Simulation summary

Formula; Symmetry; Method; Result
trigonal SbS; P-3m1; r2SCAN+rVV10; "conventional cell volume 309.4 Å³; number of atoms in the cell 12"
monoclinic lead tin titanium oxide (Pb3Sn2TiO9); Pm; PBEsol; conventional cell volume (15 atoms) 200.5 Å³
MgPb4Se3Te2; Cm; PBE; conventional cell volume (20 atoms) 612.9 Å³
tetragonal Ti2NiAu intermetallic; P4mm; LDA; conventional cell volume (4 atoms) 57.28 Å³
rhombohedral mercury antimonide (Hg7Sb2); R-3m; r2SCAN+rVV10; "conventional cell volume (hexagonal axes) 696.9 Å³; number of atoms in the cell 27"
monoclinic Mg2As2O7; P2_1/c; r²SCAN; conventional cell volume (44 atoms) 499.0 Å³
Heusler VCo2Si; -; PET-OMat-S (machine-learned potential); conventional cell volume (16 atoms) 182.5 Å³
hexagonal K3Ag3Bi2 intermetallic; P-6m2; LDA; "conventional cell volume (Z = 1) 224.6 Å³; volume per atom 28.08 Å³"